Q: What does DFT (r2SCAN) give for As1 Cu1 Se1 (Pbcn)?
A: The average phonon frequency is 152 1/cm, the Debye temp. (from avg. phonon frequency) is 292 K, the largest phonon DOS gap is 0 1/cm, the vibrational zero-point energy is 28.4 meV atom⁻¹ and the mass-specific isochoric heat capacity at 298 K is 0.326 J/(g K).

Task: estimate the DFT (r2SCAN) result for Hf1 Pd4 Sb4 Zr2 (I-42m).
Answer: energy offset between the first and second valence bands 0.00 eV

Task: estimate the r2SCAN+rVV10 result for a film of K2SiF6(111) on 4H SiC(11-20).
Answer: separation work 0.453 J/m^2, shortest film–substrate distance 1.67 Å and dipole-induced potential shift at the interface -3.09 eV

Task: estimate the r2SCAN+rVV10 result for Ba3 P4 Si2 (C2/c).
Answer: E_above_hull 5 meV atom⁻¹, cohesive energy E_c 4.40 eV per atom and D_calc 3.88 g/cm³

Task: estimate the DFT (PBEsol) result for the (001) surface of Ba2MgO3 (C2/c) (12.5 Å film).
Answer: surface energy per unit area 0.73 J/m^2

Q: What does r2SCAN+rVV10 give for C5H7N3 (P2_12_12_1)?
A: The E_above_hull is 127 meV atom⁻¹, the cohesive energy E_c is 4.72 eV per atom and the D_calc is 1.47 g/cm³.

Task: estimate the r2SCAN+U result for Bi3 Cr2 Fe1 O12 (C2/c).
Answer: VB1–VB2 splitting in the spin channel of the VBM 0.01 eV

Q: What does DFT (r2SCAN) give for Ca1 Fe1 O6 Os1 (P-31m) (using the BaOsFeO6 cell parameters)?
A: The magnetic moment is 0.33 Bohr magnetons per atom.